Calculated properties

crystal, symmetry, method, remark, magnetic moment [μB/formula unit]
Fe4Mn, "Fmmm, No. 69", PBEsol, other calculations of this phase find no net moment, 9.28
Ni5Pu, "P6/mmm, No. 191", r2SCAN, -, 6.35
Bi2In2Sr, "P6_3/mmc, No. 194", r2SCAN+rVV10, -, 0.00
Mn2O5, "Cmmm, No. 65", r2SCAN+U, the magnetic order is undecided, 0.00
AsOY2, "Pmmn, No. 59", r2SCAN+rVV10, -, 0.00
AlRhU, "P-62m, No. 189", optB88-vdW, other calculations of this phase find no net moment, 1.84
GaGd3O, "Pm-3m, No. 221", r2SCAN, -, 0.00
CuTe2 (copper ditelluride), "Pnnm, No. 58", r2SCAN+rVV10, -, 0.00
Ag2SSe2Sn, "Cmc2_1, No. 36", r2SCANh, -, 0.00
FeO3Sc, "R-3c, No. 167", HSE06, another spin order may be lower, 5.0
Bi2K4Li, "R-3m, No. 166", PBE, -, 0.00
B4BaRu4, "P4_2/n, No. 86", PBE, -, 0.00
Cu13Ge2, "C2/m, No. 12", r2SCAN, -, 0.00
BF13Sn5, "P2_1/c, No. 14", r2SCAN+rVV10, -, 0.00
Co2CuFeNi4, "Pmm2, No. 25", PBEsol, another spin order may be lower, 8.00
monoclinic MoO2, P21/c, vdW-DF3-opt2, -, 0.00
B2 ruthenium monoaluminide, "Pm-3m, No. 221", PBEsol, -, 0.00
Co2Pt5Cu, I4/mmm, r2SCAN, -, 5.53
KO3PdTb, "C2/m, No. 12", r2SCAN, 4f moments left out, 0.00
cubic O3PbV, -, r2SCAN+rVV10, doubtful, 1.00
Be2MgN2, "P-3m1, No. 164", r2SCAN, -, 0.00
Cd(OH)Cl (cadmium hydroxide chloride), "R-3m, No. 166", HSE06+D3, -, 0.00
Cs2LiO4Ta, "Pca2_1, No. 29", r2SCANh, -, 0.00
Ir2LiSi2, "I4/mmm, No. 139", r2SCAN, -, 0.00